monoclinic palladium germanide (Pd5Ge) (C2/m, #12), with the lattice vectors of Ni5Ge
functional: DFT (PBEsol)
lowest zone-centre optic mode frequency (negative when imaginary): 162.1 1/cm

hexagonal lanthanum platinum telluride (La4Pt3Te) (P63/mmc, #194)
functional: DFT (r2SCAN)
(ρλ)_max (worst transport axis): 121 ×10⁻¹⁶ Ω m²

rhombohedral magnesium nickel oxide (MgNi4O8) (R-3m, #166), at a temperature of 600 K
functional: r2SCAN+U
cubic force at classical thermal amplitudes (% of harmonic): 18
4ph percentage of the scattering rate of heat-carrying modes: 6
100 × κC/(κP + κC): 4

cubic VCoRuAl intermetallic (F-43m, #216)
functional: DFT (r2SCAN)
real permittivity ε′ at 633 nm: 30
imaginary part of the dielectric constant at a wavelength of 633 nm: 26

tetragonal TiGa2Al3 intermetallic (P-4m2, #115)
functional: DFT (r2SCAN)
calculated density: 4.471 g/cc
mean distance to the closest neighbouring atom: 2.598 Å
a: 3.922 Å
cell length c: 6.477 Å
mean Ti-site bond distance (CN = 12): 2.779 Å

rhombohedral Fr6PoO6 (R-3, #148)
functional: hybrid DFT (HSE06)
calculated Eg: 2.39 eV

WNiRh (Amm2), 1 + 1 superlattice
functional: MS-PBEl
remark: doubtful: it includes the strain energy of another functional's geometry
formation energy: -0.14 eV per atom

orthorhombic ruthenium tin phosphide (Ru2SnP) (Pmmn, #59)
functional: DFT (r2SCAN)
plasma frequency ωp: 3.55 eV
vF,rms: 3.83 ×10⁵ m/s
ρ·λ: 16.6 ×10⁻¹⁶ Ω m²
lowest Drude plasma frequency: 3.18 eV
maximum Drude plasma frequency: 3.97 eV
ρλ product along the best axis: 12.7 ×10⁻¹⁶ Ω m²

tetragonal ordered Mg0.5Hg0.5Te (I-42d, #122)
functional: r2SCAN+rVV10
formation energy: -0.58 eV per atom

TiAl3 (001) [I4/mmm] on top of CaGe2O5 (010) [P-1]
functional: r2SCAN+rVV10
shortest interatomic distance across the interface: 1.85 Å
interface dipole barrier: -0.02 eV

Suzuki-type Na6CdCl8, lithium substitutional on cadmium, growth conditions giving the lowest defect formation energy
functional: r2SCAN with HSE06 band edges
defect formation energy ΔHD,q (q = +1, EF = EV): 2.22 eV
defect formation energy ΔHD,q (q = 0, EF = EV): 2.46 eV
defect formation energy ΔHD,q (q = -1, EF = EV): 3.36 eV

beta-Si3N4 (P63/m, #176), pair made of a phosphorus substitutional on silicon and a vacancy on the silicon sublattice
functional: PBE0
remark: the host may rearrange around P_Si–v_Si(+1); P_Si–v_Si can rearrange into a lower defect; v_Si can rearrange into a lower defect
pair binding energy (> 0 is attractive) for P_Si^+ + V_Si^0 ⇌ (P_Si–V_Si)^+: 0.58 eV